Simulation summary

Within EAM (force field), Fe₅Ni₂ (space group #12) is found to have a unit cell volume of 162.9 Å³ and a number of atoms in the cell of 14.